[GGA-PBEsol] HfMo3CN3 in Amm2: unit-cell volume = 165.7 Å³, number of atoms in the cell = 16
[r²SCAN+U] RbFeO2 in Cc: unit-cell volume = 542.7 Å³, number of formula units Z = 8
[r²SCAN+D3(BJ)] InAl2N2As in P3m1: unit-cell volume = 93.91 Å³, number of atoms in the cell = 6
[HSE] Zn2GeTe4 in I-42m: unit-cell volume (Z = 2) = 438.8 Å³
[SevenNet-l3i5 (machine-learned potential)] Pt2Co3Ni3 in P4mm: unit-cell volume = 96.69 Å³, number of formula units Z = 1
[r²SCAN] Cu2GeS3 in Cmc2_1: unit-cell volume (Z = 4) = 439.0 Å³
[GGA-PBEsol] PbCdSe2 in C2/m: unit-cell volume = 404.3 Å³, number of atoms in the cell = 16
[r²SCAN] Mg2Rh2IrZn5 in P4/mbm: unit-cell volume = 302.4 Å³, number of atoms in the cell = 20, volume per atom = 15.12 Å³
[GGA-PBE] Nb2Se5 in I4/mmm: unit-cell volume (Z = 2) = 569.1 Å³
[r²SCAN+rVV10] MgTi4Co5 in R-3m: unit-cell volume (hexagonal axes, Z = 3) = 394.2 Å³
[r²SCAN+D4] LuTe2 in P-3m1: unit-cell volume = 99.75 Å³, number of atoms in the cell = 3
[r²SCAN+U] Lu7HfW8O32 in P1: unit-cell volume = 559.7 Å³, number of atoms in the cell = 48, volume per atom = 11.66 Å³
[r²SCAN] CsNa2LaBi2 in Pbcm: unit-cell volume (24 atoms) = 1010 Å³
[r²SCAN+D3(BJ)] ordered In0.625Ga0.375S in P3m1: unit-cell volume (16 atoms) = 392.2 Å³
[HSE] Cd5PbS6 in C2/m: unit-cell volume = 510.4 Å³, number of atoms in the cell = 24, volume per atom = 21.27 Å³
[GGA-PBE] NbO2 in Pbca: unit-cell volume (Z = 8) = 262.9 Å³
[rev-vdW-DF2] MoPd2Au2 in P-3m1: unit-cell volume = 80.43 Å³, number of formula units Z = 1
[PET-OMat-S (machine-learned potential)] Ba3ZnCdSb4 in Cm: unit-cell volume = 635.1 Å³, number of atoms in the cell = 18
[r²SCAN] Y2MgNi in P4/mmm: unit-cell volume = 93.88 Å³, number of atoms in the cell = 4, volume per atom = 23.47 Å³
[PET-MAD-S 1.6 (machine-learned potential)] In3AlN4 in Pm: unit-cell volume = 225.9 Å³, number of atoms in the cell = 16, volume per atom = 14.12 Å³
[r²SCAN] Sc3InO in Pm-3m: unit-cell volume (5 atoms) = 87.15 Å³, volume per atom = 17.43 Å³
[PET-OMat-S (machine-learned potential)] Ga2NP in Cm: unit-cell volume = 381.8 Å³, number of atoms in the cell = 24
[MS2] YNiAl in P-62m: unit-cell volume = 161.1 Å³, number of formula units Z = 3
[MACE-MPA-0 (machine-learned potential)] MgSnN2 in Ima2: unit-cell volume = 273.8 Å³, number of atoms in the cell = 16, volume per atom = 17.11 Å³
[LDA] AlB5N3P3 in P3m1: unit-cell volume = 111.9 Å³, number of formula units Z = 1
[PET-OMat-S (machine-learned potential)] Ca2PBr in R-3m: unit-cell volume (hexagonal axes, 12 atoms) = 330.4 Å³
[r²SCAN] Ho3Os4Ge13 in Pm-3n: unit-cell volume (40 atoms) = 730.0 Å³, volume per atom = 18.25 Å³
[r²SCAN] Y4MgPd5 in P4/mmm: unit-cell volume (10 atoms) = 203.5 Å³, volume per atom = 20.35 Å³
[r²SCAN] AgInW2O8 in P2/c: unit-cell volume (Z = 2) = 303.4 Å³
[r²SCAN] inverse perovskite Ca3SnO: unit-cell volume = 111.8 Å³, number of formula units Z = 1
[r²SCAN+U] MnReCl6 in R3: unit-cell volume (hexagonal axes, 24 atoms) = 620.2 Å³
[SevenNet-l3i5 (machine-learned potential)] NbSb2O6 in Pbca: unit-cell volume (Z = 4) = 519.6 Å³